tetragonal U2Rh2In in P4/mbm, no. 127, (100) surface plane, 3.8 Å thick layer by DFT (PBEsol) -> net magnetic moment 0.8 μB/atom
rhombohedral Mg3Ni2Sn2 in R-3m, no. 166 by r2SCAN meta-GGA -> states at Fermi level with spin-orbit coupling 0.34 per eV per atom
BaSrTa2O6 in P4/mmm, +3.6% shear strain between [001] and [110] by DFT (PBEsol) -> phonon-limited resistivity at 300 K 10 μΩ cm
monoclinic SnIrBr5 in P2_1, no. 4, indium at the tin position (InSn) by the study of a defect in DD-RSH-CAM (with r2SCAN+rVV10's lattice and size correction) -> defect's donor level by DD-RSH-CAM, below the conduction-band bottom 3.27 eV, defect's acceptor level by DD-RSH-CAM, above the valence-band top 1.65 eV, defect's deepest level by DD-RSH-CAM, from the nearer band edge 1.65 eV
orthorhombic Ti12Ga3Sn in Pmmm, no. 47 by r2SCAN meta-GGA -> field gradient Vzz (Sn) 2.10 ×10²¹ V/m², field gradient's asymmetry (Sn) 0.10
tetragonal HfNb2N in P4/nmm, no. 129 by HSE06 hybrid DFT -> formation energy -0.9 eV/atom
monoclinic AgCdBr3 in P2_1, no. 4, (100) surface plane by r2SCAN+D4 -> surface energy 0.2 J/m2
a-Al50N50, hafnium at the aluminum position (HfAl), mean across sites by HSE06 hybrid DFT (remark: this method failed its lab check in oxides; a learned potential made the glass; the carrier often lies away from the defect) -> transition level above valence band (+1/-1) 3.02 eV, transition level below conduction band (+1/-1) 0.50 eV
SrV2F6 in P-31m, at 300 K by r2SCAN+U -> lattice thermal conductivity (a) 3.7 W/(m K), lattice thermal conductivity (b) 3.7 W/(m K), lattice thermal conductivity (c) 3.9 W/(m K)
orthorhombic CoPt in Cmcm, no. 63 by r2SCAN+SOC -> magnetic hardness parameter 1.67, bound on the energy product 235 kJ/m³, spin magnetisation 1.09 T; vs experiment: CoPt (P4/mmm): saturation magnetisation 1 T (0 K, bulk)
a-Si0.53B0.22Ca0.18Y0.07O1.02N0.44 by r2SCAN+rVV10 (remark: a learned potential made the glass) -> mean bond length 1.903 Å, formation energy -2.433 eV/atom
tetragonal Th2GeO2S in P4/nmm, no. 129 by r2SCAN meta-GGA -> formation energy -2.8 eV/atom
Mg3VH7 in P63/mmc by r2SCAN meta-GGA -> net magnetic moment 0.2 μB/atom
tetragonal LaZnSbO in P4/nmm, no. 129 by r2SCAN meta-GGA -> mean Bader basin volume (La) 20.6 Å³, mean Bader basin volume (Zn) 16.0 Å³, mean Bader basin volume (Sb) 35.3 Å³, mean Bader basin volume (O) 13.9 Å³
orthorhombic W3MnB4 in Pmm2, no. 25, (001) surface plane, B-terminated, with W beneath by r2SCAN meta-GGA -> work function 4.8 eV
La2Rh2Zn in C2/c by r2SCAN meta-GGA -> elastic constant (C44) 23.2 GPa, elastic constant (C55) 29.1 GPa, elastic constant (C66) 27.6 GPa, elastic constant (C15) -7.8 GPa, elastic constant (C25) 18.9 GPa, elastic constant (C35) 5.6 GPa